{"formula": "lanthanum cobalt bromide La2Co2Br", "sg": "No. 187", "case": "double counting: fixed, kelvin: 600, wavelength: 555", "xc": "r²SCAN+DMFT at 600 K with no U on the anions and a fixed double counting", "Eg from paramagnetic DMFT optics [eV]": 0.0, "reflectance at a wavelength of 555 nm from dynamical mean-field theory [%]": 47, "optical absorption coefficient α at λ = 555 nm (DMFT) [per μm]": 55.9, "DMFT solar absorptance of a flat metal surface [%]": 48, "light transmittance τv (metal film, thickness 10 nm, DMFT) [%]": 30}
{"formula": "strontium lanthanum titanium nitride Sr3LaTi4N8", "sg": "No. 35", "case": "double counting: following, bands: r2scan, kelvin: 600, wavelength: 5000", "xc": "r²SCAN+DMFT at 600 K with no U on the anions", "Eg from paramagnetic DMFT optics [eV]": 0.0, "reflectance at a wavelength of 5000 nm from dynamical mean-field theory [%]": 87, "optical absorption coefficient α at λ = 5000 nm (DMFT) [per μm]": 22.6, "DMFT optical spectral weight below 0.5 eV relative to band theory [%]": 100, "share of incident solar energy absorbed by a flat surface in DMFT [%]": 75, "light transmittance τv (metal film, thickness 10 nm, DMFT) [%]": 73}